{"formula": "InSiTe3", "sg": "P-31m", "xc": "r2SCAN+rVV10", "sliding energy barrier [meV/Å^2]": 1.91, "energy barrier for interlayer sliding at the more resistant gap if two exist [meV/Å^2]": 1.91}
{"formula": "Rh2VTe2", "sg": "Pbam", "xc": "r2SCAN+rVV10", "sliding energy barrier [meV/Å^2]": 0.89, "energy barrier for interlayer sliding at the more resistant gap if two exist [meV/Å^2]": 0.89}
{"formula": "BiS2", "sg": "C2/m", "xc": "vdW-DF-cx", "sliding energy barrier [meV/Å^2]": 6.73}
{"formula": "InS3Sc", "sg": "Cmc21", "xc": "r2SCAN+rVV10", "sliding energy barrier [meV/Å^2]": 3.71, "energy barrier for interlayer sliding at the more resistant gap if two exist [meV/Å^2]": 3.71}
{"formula": "STaTe", "sg": "P21/m", "xc": "r2SCAN+rVV10", "sliding energy barrier [meV/Å^2]": 3.51, "energy barrier for interlayer sliding at the more resistant gap if two exist [meV/Å^2]": 3.51}
{"formula": "O9Ru3Y", "sg": "Cmc21", "xc": "r2SCAN+rVV10", "sliding energy barrier [meV/Å^2]": 1.44}
{"formula": "YCl", "sg": "R-3m", "xc": "r2SCAN+rVV10", "sliding energy barrier [meV/Å^2]": 1.09, "energy barrier for interlayer sliding at the more resistant gap if two exist [meV/Å^2]": 1.09}
{"formula": "GaSiTe", "sg": "P63mc", "xc": "r2SCAN+D4", "sliding energy barrier [meV/Å^2]": 1.14}
{"formula": "LaBeN", "sg": "Cmcm", "xc": "optB86b-vdW", "sliding energy barrier [meV/Å^2]": 30.14, "energy barrier for interlayer sliding at the more resistant gap if two exist [meV/Å^2]": 30.14}
{"formula": "Cs3Cu8Sb4", "sg": "C2/m", "xc": "vdW-DF3-opt2", "sliding energy barrier [meV/Å^2]": 0.17, "energy barrier for interlayer sliding at the more resistant gap if two exist [meV/Å^2]": 0.17}